First-principles data

ordered CdSn0.5Ge0.5P2 (I-4), vanadium substitutional on Sn by r2SCAN with HSE06 band edges => transition level above valence band (+1/0) 0.10 eV, transition level below conduction band (+1/0) 1.30 eV, transition level above valence band (0/-1) 0.72 eV, transition level below conduction band (0/-1) 0.68 eV
Ba3P6O6N8 (P-3), F substitutional on O by HSE06 (remark: further charges may be stable) => transition level above valence band (+1/-1) 2.89 eV, transition level below conduction band (+1/-1) 3.13 eV
Bi(HSeO3)(SeO3) (Cc), O self-interstitial by r2SCAN+rVV10 with HSE06 band edges (remark: further charges may be stable) => transition level above valence band (0/-2) 2.32 eV, transition level below conduction band (0/-2) 2.56 eV
Mg3TeSe2 (Cc), vanadium substitutional on Mg, Wyckoff position 4a (0.03, 0.41, 0.02) by r2SCAN+rVV10 with HSE06 band edges => transition level above valence band (+1/0) 1.55 eV, transition level below conduction band (+1/0) 1.70 eV, transition level above valence band (0/-1) 3.20 eV, transition level below conduction band (0/-1) 0.05 eV
chalcopyrite CuAlS2, Cu-on-Al antisite defect by DD-RSH-CAM (remark: further charges may be stable) => transition level above valence band (0/-1) 1.19 eV, transition level below conduction band (0/-1) 2.75 eV, transition level above valence band (-1/-2) 2.65 eV, transition level below conduction band (-1/-2) 1.29 eV
Sr3AlSb3 (Cmce), Al-on-Sb antisite defect, Wyck. 8f, x/a = 0, y/b = 0.21, z/c = 0.39 by HSE06 => transition level above valence band (+1/0) 0.16 eV, transition level below conduction band (+1/0) 0.87 eV, transition level above valence band (0/-1) 0.59 eV, transition level below conduction band (0/-1) 0.44 eV
ordered ZnTe0.75Se0.25 (P-43m), Co substitutional on Zn by r2SCAN+rVV10 with HSE06 band edges => transition level above valence band (0/-1) 1.41 eV, transition level below conduction band (0/-1) 0.68 eV
BaZrO3 (I4/mcm), Al substitutional on Zr by r2SCAN with HSE06 band edges => transition level above valence band (0/-1) 0.93 eV, transition level below conduction band (0/-1) 3.77 eV
Nd(IO3)3 (P21/c), O vacancy, site multiplicity 4, Wyckoff letter e, coordinates 0.33 0.59 0.88 by HSE06 (remark: 4f levels left out) => transition level above valence band (+2/0) 1.72 eV, transition level below conduction band (+2/0) 3.19 eV
Cs2Te2 (Pbam), Te vacancy by DD-RSH-CAM => transition level above valence band (0/-1) 1.83 eV, transition level below conduction band (0/-1) 0.59 eV, transition level above valence band (-1/-2) 2.01 eV, transition level below conduction band (-1/-2) 0.41 eV
MgZn2(AsO4)2 (P21/c), O vacancy, site multiplicity 4, Wyckoff letter e, coordinates 0.28 0.64 0.46 by r2SCAN with HSE06 band edges (remark: further charges may be stable) => transition level above valence band (+2/0) 2.18 eV, transition level below conduction band (+2/0) 2.71 eV
β-AgAlO2, Al vacancy by HSE06 => transition level above valence band (0/-1) 1.07 eV, transition level below conduction band (0/-1) 1.32 eV, transition level above valence band (-1/-2) 1.65 eV, transition level below conduction band (-1/-2) 0.74 eV
Zn2TaN3 (Cmc21), Ta vacancy by HSE06 (remark: further charges may be stable) => transition level above valence band (+1/0) 2.33 eV, transition level below conduction band (+1/0) 1.17 eV, transition level above valence band (0/-1) 2.68 eV, transition level below conduction band (0/-1) 0.82 eV, transition level above valence band (-1/-3) 2.91 eV, transition level below conduction band (-1/-3) 0.58 eV
Rb2NaHoF6 (I4/m), Nd substitutional on Na by HSE06 (remark: 4f levels left out) => transition level above valence band (+2/+1) 7.32 eV, transition level below conduction band (+2/+1) 1.57 eV, transition level above valence band (+1/0) 7.99 eV, transition level below conduction band (+1/0) 0.90 eV, transition level above valence band (0/-1) 8.37 eV, transition level below conduction band (0/-1) 0.52 eV
bixbyite In2O3 (Ia-3), Zn substitutional on In adjacent to a Zn substitutional on In by r²SCAN => transition level above valence band (0/-2) 0.92 eV
CaIn2O4 (Fd-3m), N substitutional on O by r2SCAN with HSE06 band edges => transition level above valence band (+1/0) 1.02 eV, transition level below conduction band (+1/0) 2.54 eV